Calculated properties

Formula; Space group; Method; Percent expansion of the a axis for 1% volume expansion; Percent change in lattice parameter c per 1% change in volume
Ba3SrNb2O9; P-3m1; DFT-r2SCAN; 0.18; 0.63
La2Zr2O5Se2; I4/mmm; DFT-r2SCAN; 0.25; 0.51